First-principles data

ZrZn2GeN4 [Pc, #7]
functional: r²SCAN
conventional cell volume (16 atoms): 199.7 Å³